Computed values

According to r2SCAN+rVV10, a (101)-oriented surface of HgNa2SiTe4 in C2, #5 has a surface energy of 0.34 J/m².

At the r2SCAN+U+rVV10 level, a (20-1)-oriented surface of alpha-MnC2O4·2H2O (outermost layer 2 H, subsurface O, from the bulk band edges) shows a surface electron affinity of 2.52 eV.

According to rev-vdW-DF2, Sn2MoS2Se4 in P3m1, #156 (P = 3 GPa) has a density of states within about 0.2 eV of the Fermi level of 0.212 states/eV per atom.

According to r²SCAN, BeLiN2H5F4 in Pna21, #33 (remark: signs depend on the cell's orientation) has a piezoelectric stress coefficient (e15) of 0.01 C/m², a piezoelectric stress coefficient (e24) of -0.03 C/m², a piezoelectric stress coefficient (e31) of -0.27 C/m², a piezoelectric stress coefficient (e32) of -0.13 C/m² and a piezoelectric stress coefficient (e33) of 0.36 C/m².

At the r²SCAN level, InYLa3 in Cmcm, #63 shows a colour CIELAB (L*) of 85, a colour CIELAB (a*) of 1, a colour CIELAB (b*) of 2 and a colour CIELAB (C*) of 3.

At the r²SCAN level, AgPt3B in C2/m, #12 shows a field gradient Vzz (Ag) of 7.72 ×10²¹ V/m², a field gradient's asymmetry (Ag) of 0.03, a field gradient Vzz (B) of -0.41 ×10²¹ V/m², a field gradient's asymmetry (B) of 0.43, a quadrupole coupling size (B) of 0.406 MHz and a highest NQR line (B) of 0.209 MHz.

According to AMSET without the carriers' screening of phonons (r2SCAN's bands fitted to HSE06's, with spin-orbit coupling), β-Mg3As2 (temperature: 900, bands: hse06, carriers: electrons, doping: 19) has a mobility of electrons at 900 K by AMSET of 26 cm²/(V s), a mobility of electrons at 900 K by AMSET along the second-best axis of 26 cm²/(V s), a share of polar phonons in the pure crystal's scattering of electrons at 900 K of 93 %, a rate at which polar phonons scatter electrons in the pure crystal at 900 K of 206.4 per ps, a mobility with 10¹⁹ electrons per cm³ at 900 K by AMSET of 25 cm²/(V s) and a conductivity with 10¹⁹ electrons per cm³ at 900 K by AMSET of 41 S/cm.

At the r²SCAN level, amorphous B38Zr62 (remark: a learned potential made the glass) shows a harmonic heat capacity (500 K) of 0.380 J/(g K) and a harmonic heat capacity (600 K) of 0.389 J/(g K).

According to HSE, Sc2GeMoO8 in I-4, #82 has a volume of 10.5 Å³ per atom.

According to HSE, a (311)-oriented surface of AlBa2SbO6 in Fm-3m, #225 (outermost layer half a layer of Sb, subsurface BaO3, from the bulk band edges) has a surface electron affinity of 2.85 eV.

According to r²SCAN, HgMg2Te3 in P31, #144 (temperature: 300) has a lattice thermal conductivity along c at 300 K by the Boltzmann equation in r2SCAN of 1.24 W/(m K).

At the r²SCAN level, SnAu2Ba2P in P-6m2, #187 shows an absorption of a small sphere in water (400 to 700 nm) of 19 μm²/μm³ and an absorption of a small sphere in water (700 to 1350 nm) of 5.9 μm²/μm³.

Experiment gives TiNi (Pm-3m) a formation enthalpy of -15.9 kcal/mol (CsCl type, 298 K). According to MS2, B2 TiNi in Pm-3m has a formation energy of -0.33 eV per atom.

At the r²SCAN level, MnLiTeO6 in P312, #149 shows a mean spins with what they induce (Mn) of 1.99 μB.

According to r²SCAN, VGaO4 in I-4, #82 has a volume of 19.4 Å³ per atom.

At the r²SCAN level, Sn2AlBa2 in Ibam, #72 shows an elastic constant (C11) of 54.0 GPa, an elastic constant (C12) of 18.2 GPa, an elastic constant (C13) of 16.4 GPa, an elastic constant (C22) of 56.4 GPa, an elastic constant (C23) of 13.9 GPa and an elastic constant (C33) of 65.2 GPa.

At the r2SCAN+rVV10 level, a random alloy of WS0.5Se1.5 in P63/mmc shows a volume of 20.1 Å³ per atom.

According to r2SCAN+D3(BJ), BaCu2S2 in I41/amd (remark: without LO-TO splitting) has a highest zone-center phonon of 397 cm⁻¹.

According to r²SCAN, PmTb3S6 in P21/m has a distance to the next valence band of 0.35 eV.

According to r²SCAN, Nb3Au2 in I4/mmm has a plasma energy (a) of 4.6 eV and a plasma energy (c) of 3.6 eV.

At the r²SCAN level, Hf2NbTe in P4/mmm shows an electrons per atom (filled shells, Hf 5d) of 3.1, a band centre from the Fermi level (filled shells, Hf 5d) of -2.11 eV, an electrons per atom (filled shells, Nb 4d) of 4.5, a band centre from the Fermi level (filled shells, Nb 4d) of -1.60 eV, an electrons per atom (filled shells, Te 5s) of 1.6 and a band centre from the Fermi level (filled shells, Te 5s) of -13.19 eV.

At the r2SCAN with HSE06 band edges level, a Cu-on-Mg antisite (Cu_Mg) in VMgCuO4 in Cmcm, #63 shows a zero phonon line (electron capture at charge 0) of 1.33 eV, a relaxation energy (electron capture at charge 0) of 0.28 eV, a mean phonon energy (electron capture at charge 0) of 78 meV, a lower bound on the Huang Rhys factor (electron capture at charge 0) of 3.6, a classical barrier to nonradiative capture (electron capture at charge 0) of 0.99 eV and an emission peak if radiative (electron capture at charge 0) of 1.05 eV.

At the r²SCAN level, a (112)-oriented surface of Al4CoY in Cmcm, #63 (nonmagnetic calculation) shows a surface energy of 1.54 J/m².

According to r²SCAN, a (21-31)-oriented surface of Al2ZnO4 in R-3, #148 has a surface energy of 1.69 J/m².

At the r²SCAN level, K4RuO4 in I4/m shows a bulk modulus of 35 GPa.

According to r2SCAN+rVV10, a (101)-oriented surface of Ga2V4N in I41/amd, #141 has a surface energy of 2.17 J/m².

According to r²SCAN, Sc8CSe3S4 in R-3m, #166 has a nearest neighbours (Sc–C) of 2.36 Å, a nearest neighbours (Sc–S) of 2.54 Å and a nearest neighbours (Sc–Se) of 2.70 Å.

At the r²SCAN level, SrPuF5 in C2/c shows an energy above hull of 61 meV/atom, a cohesive energy of 5.50 eV/atom, a density of 6.91 g/cm³ and a formation energy with spin-orbit coupling of -4.138 eV/atom.

According to r2SCAN+rVV10, Fm-3m Mg2Si(111) on Pnma Sb2S3(100) has a work of separation of 0.50 J/m², a shortest distance across of 2.47 Å and an interface dipole of -0.94 eV.

At the r²SCAN level, Pd2Mg5Ba in Immm, #71 shows an elastic constant (C11) of 59.7 GPa, an elastic constant (C12) of 34.2 GPa, an elastic constant (C13) of 28.5 GPa, an elastic constant (C22) of 79.6 GPa, an elastic constant (C23) of 30.0 GPa and an elastic constant (C33) of 57.0 GPa.

At the Meep, on r2SCAN with the gap of HSE06 level, IrInSr3O6 in R-3c, #167 (gap: HSE06, wavelength: 285, period: 100, width: 30, height: 150) shows a wire-grid extinction ratio at 285 nm of 7.9 dB and a wire-grid transmittance at 285 nm of 77 %.

At the HSE level, GaRh2Zn in Fm-3m, #225 shows a volume of 13.3 Å³ per atom.